Formula, Symmetry, Case, Functional, Remark, Result, observed
GeP, R-3m, -, r2SCAN, -, energy of formation -0.01 eV/atom, GeP (C2/m): formation enthalpy -21 kJ/mol (298.15 K)
CaCu3Mn2O12Ru2, C2/m, -, r2SCAN+U, -, calculated whole band gap of the insulating spin 1.21 eV, -
In3PdRu2Sc3, P-62m, -, r2SCAN, -, resistivity times mean free path along worst axis 18.3 ×10⁻¹⁶ Ω m², -
Sc2(CN2)3 (scandium carbodiimide), R-3c, Mg_Sc, r2SCAN with HSE06 band edges, further charges may be stable, emission width at 300 K (electron capture at charge 0) 0.56 eV, -
AuB, I4/mmm, -, rev-vdW-DF2, -, volume 14.4 Å³/atom, -
ordered Sc3AsTe0.5S1.5, C2/m, -, r2SCAN, -, field gradient Vzz (As) 0.61 ×10²¹ V/m²; field gradient's asymmetry (As) 0.84; quadrupole coupling size (As) 4.61 MHz; highest NQR line (As) 2.56 MHz; field gradient Vzz (Te) 2.43 ×10²¹ V/m²; field gradient's asymmetry (Te) 0.83, -
Mn2Ni9In, P4/mmm, -, r2SCAN, -, site moments (Mn) 3.54 μB; site moments (In) -0.03 μB, -
CuGeNbSi, P4/nmm, -, r2SCAN, -, energy of formation -0.37 eV/atom, -
GeS4Zn2, I-42m, -, r2SCAN, -, shear modulus 28 GPa; Young's modulus 69 GPa, -
PdP2 (palladium diphosphide), C2/c, "Se_P, in the growth that favours it most", r2SCAN with HSE06 band edges, further charges may be stable, formation energy with Fermi level in mid gap 0.54 eV, -
IrO8Pt2Ru, Immm, -, HSE06, "doubtful: the cells may be in different spin or electronic states, so their differences needn't come from the stated change", calculated band gap 0.92 eV, -
Ba2CoF6, Cmce, -, r2SCAN+U shifted to the HSE06 gap, -, refractive index at long wavelengths 1.53; electronic permittivity 2.33; refractive index at 589 nm 1.54; birefringence at long wavelengths 0.019; birefringence at 589 nm 0.020; Abbe number 82, -
CuF4Li2, P4_122, -, r2SCAN, -, net moment 0.00 μB/atom, -
ordered MoTe1.5Se0.5, P3m1, mobile holes (h⁺), HSE06 + spin-orbit coupling, -, Seebeck coefficient at 900 K (doping 1e+18 per cm³) 231 μV/K; Seebeck coefficient at 900 K (doping 1e+19 per cm³) 481 μV/K; Seebeck coefficient at 900 K (doping 1e+20 per cm³) 295 μV/K; Seebeck coefficient at 900 K (doping 1e+21 per cm³) 120 μV/K, -
Ca2SnS4, Pbam, -, r2SCAN shifted to the HSE06 gap, -, calculated onset above band gap 0.51 eV; onset of direct absorption at 10 per μm 3.02 eV; direct absorption at 589 nm 0.054 per μm; efficiency of an ideal solar cell 0.5 μm thick by direct absorption 13.3 %, -
HfNbO4, P2_1/c, "neutral V_Nb, Nb-rich", r2SCAN, -, unrelaxed formation energy 7.13 eV, -
AgZn2BO4, I-42m, -, r2SCAN + spin-orbit coupling, "The undoped crystal's own electrons and holes change the coefficient by 10 μV/K or more up to 10¹⁹ per cm³ at 900 K, and the second set's often at heavier doping and lower temperature too. Those values hang on the gap, and on giving electrons and holes the same relaxation time. r2SCAN usually makes a gap too narrow. HSE06 gives these bands a gap of 2.09 eV", undoped Seebeck coefficient (600 K) -499 μV/K; undoped Seebeck coefficient (900 K) -334 μV/K, -
KP2S6Sb, P2_1, -, r2SCAN, -, quadrupole coupling size (Sb) 215 MHz; highest NQR line (Sb) 64.2 MHz, -
ordered Cd0.25Hg0.5Zn0.25Te, I-4, -1.6% biaxial strain in the (001) plane, HSE06, -, strain normal to the (001) plane 1.976 %, -
AsCuPd5, P4/mmm, -, r2SCAN, -, field gradient Vzz (Cu) 0.58 ×10²¹ V/m²; field gradient's asymmetry (Cu) 0.00; quadrupole coupling size (Cu) 3.08 MHz; highest NQR line (Cu) 1.54 MHz; field gradient Vzz (As) 0.69 ×10²¹ V/m²; field gradient's asymmetry (As) 0.00, -
AgLiTe4Y2, P-4, -, r2SCAN+rVV10, -, density 5.62 g/cm³; energy above competing phases 30 meV/atom; cohesive energy 4.21 eV/atom, -
V4Co5As5, I-4, -, r2SCAN shifted to the HSE06 gap, -, calculated onset above band gap 0.28 eV; onset of direct absorption at 10 per μm 2.15 eV; direct absorption at 589 nm 7.6 per μm; efficiency of an ideal solar cell 0.5 μm thick by direct absorption 20.2 %, -
Mg3MoO6, R-3, -, r2SCAN, -, mean electron mass 3.40 m_e, -
amorphous Si53Mg47 oxide, -, -, r2SCAN+rVV10, a learned potential made the glass, density 2.71 g/cm³, -